Calculated properties

PbMg(BO3)2 in #148 | r2SCAN meta-GGA | electron effective mass 0.95 electron masses
RaP3 in #12 | r2SCAN+rVV10 | electron effective mass 0.48 electron masses
RbIrO4 in #15 | r2SCAN meta-GGA | electron effective mass 11.00 electron masses
PbCl6F2 in #2 | r2SCAN+rVV10 | electron effective mass 2.00 electron masses